Calculated properties

The (110) surface plane of beta-protactinium trihydride (outermost layer 2 H, subsurface Pa and, on the other side, outermost layer H, subsurface Pa) was studied in r2SCAN meta-GGA, where its surface energy γ̄ (mean of top and bottom surfaces) equals 1.17 J m-2 and its average of the principal surface stresses (mean of both faces, tension positive) equals 0.9 N/m.